First-principles data

Task: estimate the r²SCAN+SOC result for free carriers (electrons) in Al2Se6Zn3 [R3, No. 146].
Answer: Seebeck coefficient S at room temperature and doping concentration 1e+18 cm⁻³ -272 uV/K, Seebeck coefficient S at room temperature and doping concentration 1e+19 cm⁻³ -106 uV/K and Seebeck coefficient S at room temperature and doping concentration 1e+20 cm⁻³ -28 uV/K

Q: What does r²SCAN+rVV10 give for ScSe(100) on top of K2S(111) (remark: this method failed a lab check: work of separation)?
A: The work of separation per unit area is 0.228 J/m^2.

Q: What does r²SCAN+SOC give for a (0 1 0)-oriented La2Pd2RhSn3Y surface [Amm2, No. 38] (6.5 Å film)?
A: The calculated energy gap is 0.00 eV.

Q: What does DFT-HSE06 give for a (0 0 1)-oriented LiO8Ta3 surface [P21/c, No. 14] (top layer O, then O, from the bulk band edges)?
A: The surface electron affinity χ is 5.01 eV.